Calculated properties

## Mg2Co5NiB2 in No. 127
r²SCAN results
volume of the unit cell (Z = 2): 210.8 Å³
volume per atom: 10.54 Å³